ScRuAs in P-62m by r2SCAN meta-GGA (remark: metallic, and in good metals electrons carry most of the heat) → bulk over shear modulus 1.88, longitudinal sound speed 6.16 km/s, transverse sound speed 3.44 km/s, mean sound speed 3.83 km/s, Debye temperature 451 K, minimum lattice thermal conductivity 1.1 W/(m K)
C12H12BiCl3N2 in P-1 by r2SCAN+rVV10 → bulk over shear modulus 2.46, longitudinal sound speed 3.36 km/s, transverse sound speed 1.73 km/s, mean sound speed 1.94 km/s, Debye temperature 251 K, minimum lattice thermal conductivity 0.72 W/(m K)